Computed values

HfO2 (Pca21), Ta on Hf's site next to interstitial H | HSE06 (remark: some electrons of Ta_Hf–H_i(-5) may be the host's own; some electrons of Ta_Hf(-4) may be the host's own) | binding energy for (Ta_Hf-Hᵢ)′′′′′ formed from Ta_Hf′′′′ + Hᵢ′ (positive = bound): 0.09 eV
4H-SiC (P63mc), As on Si's site next to N on C's site | r²SCAN | binding energy for (As_Si-N_C)•• formed from As_Si• + N_C• (positive = bound): -1.04 eV